With DFT (PBEsol), we obtain for body-centered cubic Li (-2.25% (111) biaxial strain) (remark: doubtful: differences from other cells or methods may come from unequal k-meshes, smearings or other settings) an ab-plane electron-phonon resistivity at 300 K of 11.20 μΩ cm, a c-axis electron-phonon resistivity at 300 K of 12.68 μΩ cm, a dimensionless electron–phonon coupling λel-ph of 0.501 and a mean free path of electrons at 300 K of 10.90 nm. Measurements on unstrained Li (Im-3m) find a resistivity of 8.55 μΩ cm (DC). Measurements on unstrained Li (bcc, Im-3m) find a resistivity of 9.32 μΩ cm (295 K, residual resistivity subtracted). Measurements on unstrained Li (phase not stated) find an electron–phonon coupling constant of 0.45 (point-contact (transport-like) lambda, free-electron model, point-contact spectroscopy).
With r2SCAN meta-GGA, we obtain for MgTi2Rh2Sn2 (space group I-42d) a mass per unit volume of 7.60 g/cm³, a formation energy with respect to competing phases of -19 meV per atom and a cohesive energy of the solid of 4.72 eV/atom.